Simulation summary

crystal, symmetry, functional, cell volume V [Å³], number of formula units Z, volume per atom [Å³]
Zn15Li17N16, Cmm2, r2SCAN, 921.6, 2, 9.600